According to HSE06 + SOC, CB electrons in Bi2MgTe4 (space group No. 166) has a (PF/τ)_max (300 K, abs(S) ≥ 100 μV/K) of 1.6 ×10¹⁰ W/(m K² s), a (PF/τ)_max (600 K, abs(S) ≥ 100 μV/K) of 4.3 ×10¹⁰ W/(m K² s) and a (PF/τ)_max (900 K, abs(S) ≥ 100 μV/K) of 17 ×10¹⁰ W/(m K² s).